With vdW-DF3-opt2, we obtain for Sb2SiTe4 (R-3m) a conventional cell volume (hexagonal axes, Z = 3) of 634.0 Å³. Calculations on Sc16Ni4KGe4Te16 (P-6m2) with r²SCAN+rVV10 yield a cell volume of 1082 Å³ and a number of atoms in the cell of 41. With vdW-DF2, we obtain for Pb3ZnS2Se2 (Pmm2) a unit cell volume (Z = 1) of 239.1 Å³ and a volume per atom of 29.89 Å³. Calculations on Ti3Hf2CN4 (I4mm) with r2SCAN meta-GGA yield a unit cell volume (20 atoms) of 211.9 Å³. Calculations on Ag2BaS2 (P-3m1) with DFT (PBEsol) yield a volume of the unit cell of 115.2 Å³ and a number of atoms in the cell of 5. With Stillinger-Weber (force field), we obtain for Zn2Hg2CdSe5 (R3m) a unit-cell volume (hexagonal axes, 30 atoms) of 771.9 Å³ and a volume per atom of 25.73 Å³. With HSE06 hybrid DFT, we obtain for SnCo2Rh (P4/mmm) a unit cell volume of 57.55 Å³ and a number of formula units Z of 1. Calculations on IrNb2ZrSi4 (Pm) with PET-OMat-S (machine-learned potential) yield a conventional cell volume (8 atoms) of 125.6 Å³. With DFT (PBEsol), we obtain for MgCaAsCl (Pmm2) a cell volume V of 94.34 Å³ and a number of atoms in the cell of 4. Calculations on MoWN2 (P-3m1) with DFT (PBEsol) yield a conventional cell volume of 39.69 Å³, a number of formula units Z of 1 and a volume per atom of 9.923 Å³. With r2SCAN meta-GGA, we obtain for CrO (P42/mmc) (remark: not the ground state) a cell volume (4 atoms) of 46.75 Å³. With r2SCAN meta-GGA, we obtain for Zn3PtBa4 (Pmm2) a conventional cell volume of 272.3 Å³ and a number of atoms in the cell of 8.